Simulation summary

compound  space group  case  theory  remark  result
HfCrSn2  P4/nmm  spin-restricted  r2SCAN  -  formation energy 0.12 eV per atom
YIn4Cl7  C2/m  -  r²SCAN+rVV10  -  electrons per atom (filled shells, Y 4d) 1.6; electrons per atom (filled shells, In 5s) 1.8; band centre from the valence band top (filled shells, In 5s) -2.66 eV; electrons per atom (filled shells, In 5p) 0.8; electrons per atom (filled shells, Cl 3p) 5.4; band centre from the valence band top (filled shells, Cl 3p) -3.33 eV
Sr2HoCu2GaO7  Ima2  -  r²SCAN shifted to the HSE06 gap  -  refractive index at 589 nm (along a) 1.93; refractive index at 589 nm (along b) 2.37; refractive index at 589 nm (along c) 2.35
Mg2PtZn3  R-3m  -  r2SCAN  -  lowest optical phonon at the zone centre (negative if imaginary) 75.85 cm⁻¹
ordered Cd0.5Zn0.5O  Pna2_1  electron carriers  r²SCAN + SOC  The undoped crystal's own electrons and holes change the coefficient by 10 μV/K or more up to 10¹⁸ per cm³ at 600 K and up to 10¹⁸ at 900 K, and the second set's often at heavier doping and lower temperature too. Those values hang on the gap, and on giving electrons and holes the same relaxation time. r2SCAN usually makes a gap too narrow. HSE06 gives these bands a gap of 1.59 eV  highest power factor over relaxation time (300 K) 1.3 ×10¹⁰ W/(m K² s); highest power factor over relaxation time (600 K) 3.6 ×10¹⁰ W/(m K² s); highest power factor over relaxation time (900 K) 6.8 ×10¹⁰ W/(m K² s)
Sn2Ge2Si3  R3m  -  r2SCAN  -  lattice constant a 4.123 Å; lattice constant c 70.80 Å; density 4.464 g/cm³; mean distance to the nearest neighbour 2.459 Å; shortest distance from Ge to its first shell of neighbours 2.383 Å; longest distance from Ge to its first shell of neighbours 2.634 Å
SnPbSi6C4Ge4  Amm2  -  LDA  doubtful: it includes the strain energy of another functional's geometry  formation energy 0.36 eV per atom
Mn2Co5Pt  P4mm  -  vdW-DF2  -  volume 13.1 Å³ per atom